Compound; Space group; Theory; R(450 nm) [%]; R(550 nm) [%]; R(633 nm) [%]; R(650 nm) [%]
orthorhombic SrPdGa; No. 57; r²SCAN; 56; 62; 62; 61
orthorhombic Sn3Te2S; No. 71; r2SCAN+rVV10; 68; 69; 68; 67
Sc4AuSbO; Cmcm; r²SCAN; 34; 41; 51; 52
monoclinic Pt3Bi2S2; No. 12; r²SCAN; 44; 49; 51; 51
orthorhombic Pd5Cu2Au; No. 71; r²SCAN; 59; 64; 64; 65
orthorhombic Ca6PdAg5; No. 65; r²SCAN; 49; 71; 75; 75
tetragonal Sc4RuRh; No. 123; r²SCAN; 38; 41; 48; 50
cubic YCoZn4; No. 216; r²SCAN; 59; 59; 58; 59
orthorhombic TiNiB; No. 63; r²SCAN; 53; 53; 51; 51
tetragonal HfPd5Ag2; No. 139; r²SCAN; 63; 59; 57; 57
Sc2Rh5Sn; Pbam; r²SCAN; 56; 56; 54; 53
Zr5Si3S; P63/mcm; r²SCAN; 47; 49; 49; 49
orthorhombic Ag3Zn2; No. 43; r²SCAN; 72; 75; 72; 72
monoclinic Pt3Ag7; No. 12; r²SCAN; 52; 58; 63; 64
hexagonal ScIr3B4; No. 176; r²SCAN; 48; 52; 51; 51
tetragonal La2Au4AlGe3; No. 115; r²SCAN; 51; 54; 52; 52
tetragonal Ba3Au; No. 123; r²SCAN; 45; 57; 56; 54
La2Pd2Ag3; C2/m; r²SCAN; 41; 46; 51; 52
CaRhSn2; Cmcm; r²SCAN; 43; 44; 45; 45
hexagonal HoRh6Ge4; No. 187; r²SCAN; 51; 49; 55; 56
rhombohedral La5Co2B6; No. 166; r²SCAN; 59; 57; 57; 57
tetragonal Sr2Cu4AgSb3; No. 115; r²SCAN; 47; 40; 47; 46
trigonal CaMgAu2Zn2; No. 164; r²SCAN; 39; 68; 70; 70
monoclinic SrSbAs; No. 11; r2SCAN+rVV10; 34; 31; 46; 48